Computed values

SnGe₄Si₇ [Cm, No. 8] by DFT-PBEsol → volume per atom 21.9 Å³ per atom
Cu2MgSnTe4 [P-42m] by r2SCAN+rVV10 → volume per atom 29.5 Å³ per atom
Ni2Cu3Zn4 [C2/m] by DFT-r2SCAN → volume per atom 11.9 Å³ per atom
KTlPaCl₆ [P3̄1c, No. 163] by r2SCAN+rVV10 → volume per atom 34.0 Å³ per atom